DFT results

1. Ta2MoFe (Fm-3m): r2SCAN meta-GGA E above hull 56 meV per atom, E_coh 6.64 eV per atom, total density of states (TDOS) at EF 0.38 per eV per atom, bare electronic specific heat coefficient γ 3.56 mJ/(mol K²), volumetric mass density 13.81 g/cm^3, ΔEf with SOC -0.099 eV per atom
2. Y7Ag3 (P63mc): r2SCAN meta-GGA E above hull 44 meV per atom, E_coh 3.90 eV per atom, total density of states (TDOS) at EF 0.85 per eV per atom, bare electronic specific heat coefficient γ 20.1 mJ/(mol K²), volumetric mass density 5.46 g/cm^3
3. Sr2CuRuO6 (I4/m): r2SCAN meta-GGA E above hull 38 meV per atom, E_coh 4.97 eV per atom, total density of states (TDOS) at EF 0.11 per eV per atom, bare electronic specific heat coefficient γ 2.5 mJ/(mol K²), volumetric mass density 6.00 g/cm^3
4. Nb2FeIr3 (Cmmm): PBEsol+DMFT Sommerfeld parameter γ 11.766 mJ/(mol K²)
5. Ca3Ni2Si3 (Cmcm): r2SCAN meta-GGA E above hull 79 meV per atom, E_coh 4.23 eV per atom, total density of states (TDOS) at EF 0.58 per eV per atom, bare electronic specific heat coefficient γ 10.96 mJ/(mol K²), volumetric mass density 3.45 g/cm^3
6. ZnGa8Al2 (P4/mmm): r2SCAN meta-GGA E above hull 154 meV per atom, E_coh 2.70 eV per atom, total density of states (TDOS) at EF 0.37 per eV per atom, bare electronic specific heat coefficient γ 9.6 mJ/(mol K²), volumetric mass density 5.77 g/cm^3
7. CuInSn (F-43m): PET-OMAD-S (machine-learned potential) lowest optical-branch frequency at the BZ center (negative for an imaginary mode) 121.8 1/cm, αV/3 (300 K) 21.72 ppm/K, thermodynamic Grüneisen parameter γth at 300 K 2.203, Cp (300 K) 76.08 J/(mol K), 298.15 K entropy 130.05 J/(mol K)
8. ordered Ta0.5Nb0.5Mo3 (Amm2): r2SCAN meta-GGA E above hull 27 meV per atom, E_coh 6.11 eV per atom, total density of states (TDOS) at EF 0.41 per eV per atom, bare electronic specific heat coefficient γ 3.92 mJ/(mol K²), volumetric mass density 10.93 g/cm^3, ΔEf with SOC -0.090 eV per atom
9. Hf3PtC (Cmcm): r2SCAN meta-GGA E above hull 0.0 meV per atom, E_coh 7.46 eV per atom, total density of states (TDOS) at EF 0.47 per eV per atom, bare electronic specific heat coefficient γ 5.60 mJ/(mol K²), volumetric mass density 14.51 g/cm^3, ΔEf with SOC -0.990 eV per atom
10. Rb2In2As2O (C2/m), element: In: PBEsol, harmonic top-to-bottom frequency ratio of the lowest-lying gap in the PBEsol phonon spectrum (1 when there is no gap) 2.53, PBEsol zero-point energy 25.1 meV per atom, S_vib (298 K, PBEsol) 292.6 J/(mol K), PBEsol indium phonon band center 128 1/cm, indium mean force constant ⟨F⟩ calculated with PBEsol 145 N/m, In RMS thermal displacement per Cartesian direction at 0 K from PBEsol 0.0402 Å
11. BaSr3Pt (I4mm): r²SCAN+rVV10 E above hull 0.0 meV per atom, E_coh 3.27 eV per atom, total density of states (TDOS) at EF 0.59 per eV per atom, bare electronic specific heat coefficient γ 7.00 mJ/(mol K²), volumetric mass density 4.27 g/cm^3, ΔEf with SOC -0.410 eV per atom
12. YMg14Bi (Amm2): r2SCAN meta-GGA E above hull 89 meV per atom, E_coh 1.95 eV per atom, total density of states (TDOS) at EF 0.39 per eV per atom, bare electronic specific heat coefficient γ 14.6 mJ/(mol K²), volumetric mass density 2.80 g/cm^3, ΔEf with SOC -0.046 eV per atom